DFT results

We ran r²SCAN on Ba5Mg4Ga4 in I4/m and found that its formation enthalpy is -0.30 eV atom⁻¹.
We ran r²SCAN+rVV10 with HSE06 band edges on Mg-site Li (Li_{Mg}) in orthorhombic Hg₂MgSe₃ in Imm2 (growth conditions most conducive to defect formation) and found that its formation energy with the Fermi level at midgap is 0.38 eV.
When NdIr2Zn9 in I41/amd is calculated with r²SCAN, the D_calc is 9.84 g/cm^3, the energy above the convex hull of competing phases is -1 meV atom⁻¹ and the electronic density of states at the Fermi level N(E_F) is 0.41 per eV per atom.
We ran r²SCAN on tetragonal RhSrN in P4₂/mmc and found that its number of electrons in occupied 4d states per Rh atom is 8.0, its Rh 4d-band center vs. E_F (occupied states) is -2.32 eV, its number of electrons in occupied 2p states per N atom is 4.2 and its N 2p-band center vs. E_F (occupied states) is -4.09 eV.
We ran r²SCAN+rVV10 on cubic PbMgBa₆O₂ in Fm3̄m ((001) biaxial strain, ε = +1%) and found that its atomic volume is 33.6 Å³/atom.
When cubic Ni₃MnS₄ in P4̄3m ((110) biaxial strain, ε_∥ = -2.25%, ε_⊥ = 0) is calculated with GGA-PBEsol, the frequency of the lowest Γ-point optical mode (negative values denote imaginary frequencies) is 115.7 1/cm.
When hexagonal WV₂CrN₄ in P6̄m2 (ordered P6̄m2 structure with 9% unlike-atom pairs) is calculated with MS0 (remark: doubtful: it includes the strain energy of another functional's geometry), the formation enthalpy is -0.69 eV atom⁻¹.
When As vacancy in Zn2SnSiAs4 in I-4 is calculated with r²SCAN with HSE06 band edges (remark: further charges may be stable), the acceptor level (0/−) above E_v is 0.88 eV and the acceptor level (0/−) below E_c is 0.49 eV.
When tetragonal samarium orthoarsenate in I4₁/a (T = 300 K) is calculated with r²SCAN, the upper cut-off frequency enclosing 50% of the integrated spectral thermal conductivity κ(ω) for 100 nm grains is 90 1/cm and the upper cut-off frequency enclosing 90% of the integrated spectral thermal conductivity κ(ω) for 100 nm grains is 253 1/cm.
When orthorhombic V₃BO (011) in Cmcm is calculated with r²SCAN, the γ_surf is 2.69 J m⁻².
When triclinic C₁₈H₁₂Dy₂O₁₄ (110) in P1̄ (terminated by H (out of HO) over O (out of HO), a half layer of H, H (out of HO), O (out of HO) and 2 C) is calculated with r²SCAN+rVV10 (remark: 4f levels left out), the offset of occupied surface levels above the VB edge is 0.83 eV and the isotropic surface stress f (tensile positive) is 0.3 N/m.
We ran r²SCAN on Y2TeO6 in P212121 and found that its max. phonon frequency is 767 1/cm, its highest LO phonon frequency at Γ is 767 1/cm, its DOS-weighted average phonon frequency ω_av is 370 1/cm, its Debye temperature Θ_D based on the mean phonon frequency ⟨ω⟩ is 710 K, its max. phononic bandgap width is 0 1/cm and its ZPE is 68.8 meV atom⁻¹.